Computed values

Crystal	Symmetry	Case	experiment	Theory	Remark	Result
ScHfSn₄	Amm2, no. 38	recoil-free γ-ray resonance absorption by tin-119	-	r2SCAN	-	mean isomer shift against CaSnO3 or SnO2 2.06 mm/s
hexagonal K3Bi	P63/mmc	-	-	r2SCAN+rVV10 and r2SCAN	-	strongest infrared line 71 cm-1; strongest infrared line's intensity 128 km/mol; total infrared intensity 255 km/mol; highest polar longitudinal frequency 133 cm-1
MgFe₂Pd₉	P4/mmm, no. 123	neutral Pd vacancy defect (site 1 of 4), 48-atom supercell	-	PBEsol+DMFT	-	largest lasting moment of a d shell in the paramagnet 2.985 μB; largest instantaneous moment of a d shell 3.091 μB
BaSb₂B₄O₁₂	C2/c, no. 15	-	-	r2SCAN	without LO-TO splitting	highest zone-center phonon 1404 cm-1
Pd₂Ag₃Au	Cmmm, no. 65	-	-	r2SCAN	-	bulk modulus 135 GPa
Sr₃Ga₂As₄	C2/c, no. 15	-	density = 4.847 g/cm³ (single crystal, 200 K, calculated from X-ray cell)	LDA	-	density 5.10 g/cm³; energy above competing phases -8 meV/atom
Ca₂ScO₃	Immm, no. 71	-	-	r2SCAN	-	shear modulus 96 GPa; Young's modulus 234 GPa
BeZnSeTe	P3m1, no. 156	-	-	mTASK	-	hole mass (harmonic mean over directions) 0.383 m_e
HgCd₃O₄	Pmmm, no. 47	+3% [010] uniaxial strain, lateral dimensions fixed	-	BEEF-vdW	-	lowest optical phonon at the zone centre (negative if imaginary) 67.55 cm⁻¹
Ni₂W₄O₁₁Te₂	I4/mmm, no. 139	-	-	r2SCAN	-	volume 15.7 Å³/atom
YCuZnAs₂	P3m1, no. 156	-	-	r2SCAN	-	isochoric specific heat at 298 K 0.324 J/(g K)
WNi₄	I4/m, no. 87	under biaxial strain of -1.5% in the (110) plane	-	OFR2	-	calculated band gap 0.00 eV
σ-Ta₂Al	P4₂/mnm, no. 136	neutral Ta vacancy defect, under Ta-rich conditions, 8j site with fractional coordinates 0.18, 0.18, 0.25	-	r2SCAN	-	unrelaxed formation energy 3.35 eV; change of net moment 0.0 μB
YCu₄Si₂	I4/mmm, no. 139	-	-	PBEsol	-	lowest optical phonon at the zone centre (negative if imaginary) 42.03 cm⁻¹
Sr4PSe2Cl	I4/mmm	-	-	r2SCAN+rVV10	-	volume 29.8 Å³/atom
BaPtCuIn5	Imm2	-	-	r2SCAN	-	states at Fermi level with spin-orbit coupling 0.33 per eV per atom
TaVN	P4/nmm, no. 129	-	-	MACE-MPA-0 (machine-learned potential)	-	bulk modulus 270 GPa
LiIrAg₂H₆	P-3m1, no. 164	-	-	r2SCAN shifted to the HSE06 gap	-	refractive index at 589 nm (across c) 2.22; refractive index at 589 nm (along c) 1.93
P-3m1 Sc2C(0001) on P63/mmc WSe2(0001)	-	-	-	r2SCAN+rVV10	-	shortest distance across 2.83 Å; interface dipole 0.09 eV
La₂Cu₃GaSn₄	P-4m2, no. 115	-	-	r2SCAN	-	volume 22.1 Å³/atom
SnO monolayer/Ru(10-11)	-	-	-	r2SCAN+rVV10	-	unrelaxed work of separation 1.992 J/m²; spacing 2.239 Å; work function of the contact 5.093 eV; change of vacuum level on adding the sheet -1.091 eV
Sr2GeO4	Fddd	electrons	-	r2SCAN + spin-orbit coupling	-	Seebeck coefficient at 300 K (doping 1e+18 per cm³) -379 μV/K; Seebeck coefficient at 300 K (doping 1e+19 per cm³) -191 μV/K; Seebeck coefficient at 300 K (doping 1e+20 per cm³) -57 μV/K
Sc₂MgPd	P4/mmm, no. 123	-	-	r2SCAN	-	nearest neighbours (Sc–Pd) 2.86 Å; nearest neighbours (Sc–Mg) 3.13 Å
Au3Si	Pm-3m	-	-	HSE06	-	calculated band gap 0.00 eV